Computed values

Within a fit to the RPA's screening (on r²SCAN's bands), LaMoN3 (Pna21) is found to have a screening parameter of 1.43 Å⁻¹.
sphalerite-type CdTe was studied in a fit to the RPA's screening (on r²SCAN's bands), where its screening parameter equals 1.14 Å⁻¹.
Within a fit to the RPA's screening (on r²SCAN's bands), pseudobrookite TiGa$_2$O$_5$ is found to have a screening parameter of 1.40 Å⁻¹.
Be$_4$CaBaN$_4$ (P4/nbm, no. 125) was studied in a fit to the RPA's screening (on r²SCAN's bands), where its screening parameter equals 1.35 Å⁻¹.
Sc$_4$Se$_3$SCl$_4$ (Cmm2, no. 35) was studied in a fit to the RPA's screening (on r²SCAN's bands), where its screening parameter equals 1.24 Å⁻¹.